First-principles data

At the r2SCAN level, orthorhombic strontium tellurate [Pbcn, no. 60] shows a ΔH$_f$ of -1.99 eV atom⁻¹.

According to TPSS, tetragonal Sr$_2$Ir$_2$GaSi [P4mm, no. 99] has a density of states within about 0.4 eV of the Fermi energy of 0.483 states/eV per atom.

At the r2SCAN+U level, 2H-barium cobaltate (remark: the magnetic order is undecided) shows a net spin moment of 0.20 μ_B/atom.

According to r2SCAN + spin-orbit coupling, electrons in MgZnSe2 [R3m] has a Seebeck coefficient (1e+18 cm⁻³ doping, 900 K) of -409 uV/K, a Seebeck coefficient (1e+19 cm⁻³ doping, 900 K) of -219 uV/K and a Seebeck coefficient (1e+20 cm⁻³ doping, 900 K) of -78 uV/K.

At the r2SCAN level, the orthorhombic Ca$_2$SiO$_3$(OH)$_2$ (010) surface [Pbca, no. 61] (CaO$_2$ termination above CaO, from the bulk band edges) shows a VBM depth below vacuum of 6.21 eV.

At the HSE06 level, rhombohedral RbLaO$_2$ [R$\bar{3}$m, no. 166] shows a calculated VBM–CBM gap of 4.86 eV.

According to r2SCAN, the tetragonal Hf$_5$Te$_4$ (210) surface [I4/m, no. 87] has a work function Φ of 3.41 eV.

At the r2SCAN level, tetragonal MnFeN$_2$ [I$\bar{4}$2d, no. 122] (remark: metallic, and in good metals electrons carry most of the heat) shows a bulk modulus divided by modulus of rigidity of 2.93, a longitudinal sound velocity of 6.70 km/s, a v$_t$ of 3.25 km/s, an average sound speed v$_{avg}$ of 3.65 km/s, a Θ$_D$ of 492 K and a κ$_L$,min of 1.5 W m⁻¹ K⁻¹.

At the r2SCAN level, orthorhombic Ca$_5$Al$_2$N$_4$ [Cmce, no. 64] shows an average Bader volume of Ca of 14.0 Å³, an average Bader volume of Al of 16.4 Å³ and an average Bader volume of N of 20.7 Å³.

According to r2SCAN, ScZrP2 [P4/mmm] has a ΔH$_f$ of -1.63 eV atom⁻¹.

According to G0W0 with spin-orbit coupling, tetragonal plumbous oxide [P4/nmm, no. 129] has a calculated VBM–CBM gap of 2.55 eV. When PbO (P4/nmm) is measured, the band gap is 1.9 eV (tetragonal, indirect).

According to PBEsol, rhombohedral rhenium diboride [R$\bar{3}$m, no. 166] ((10$\bar{1}$0)-plane biaxial strain: +1.6%) has a lowest zone-centre optic mode frequency (negative when imaginary) of 73.68 1/cm.

According to r2SCAN, monoclinic Sr$_2$IrIn$_2$ [C2/m, no. 12] has an abs. cross section per particle volume (small sphere in water, 400–700 nm) of 24 μm²/μm³ and an abs. cross section per particle volume (small sphere in water, 700–1350 nm) of 8.0 μm²/μm³.

According to r2SCAN, tetragonal Sc$_2$MnGe$_2$ [P4/mbm, no. 127] has an absorptive part of the interband relative permittivity at 3 eV of 12 and an absorptive part of the interband relative permittivity at 5 eV of 12.

According to r2SCAN, orthorhombic KBeN [Cmce, no. 64] has a density of 2.54 g cm⁻³, a decomposition energy ΔE$_d$ (compound minus competing phases) of 86 meV per atom and an E$_{coh}$ of 3.77 eV atom⁻¹.

According to r2SCAN, orthorhombic SrAu$_{10}$Ga$_2$ [Fmmm, no. 69] has a 5d-projected electron count per Au site in the occupied bands of 9.7, an occupied Au 5d band centre relative to E$_F$ of -4.60 eV, a 4s-projected electron count per Ga site in the occupied bands of 1.2, an occupied Ga 4s band centre relative to E$_F$ of -7.53 eV, a 4p-projected electron count per Ga site in the occupied bands of 2.5 and an occupied Ga 4p band centre relative to E$_F$ of -4.55 eV.